Calculated properties

- monoclinic Cd3 Mg2 S1 Te4(010) surface [Cm], t_film = 9.0 Å: DFT-PBEsol surface ionization energy 5.6 eV
- La(H2PO2)3·H2O [P-1], (01-1) surface, ending in H over H, 2 H, P and O, from the bulk band edges: DFT-HSE06 surface ionization energy 7.2 eV